Calculated properties

Formula  Symmetry  Method  Result
MgCd2S3  P3m1, no. 156  r²SCAN  unit cell volume (6 atoms) 146.9 Å³
Rb2Pt2RhS4  Fmmm, no. 69  r2SCAN+rVV10  conventional cell volume (Z = 4) 869.0 Å³; volume per atom 24.14 Å³
Y6Sc2O  Fm-3m  GGA-PBEsol  unit cell volume 925.4 Å³; number of formula units Z 4; volume per atom 25.71 Å³
CsAlSiO4  P1, no. 1  SevenNet-l3i5 (machine-learned potential)  unit cell volume (28 atoms) 474.4 Å³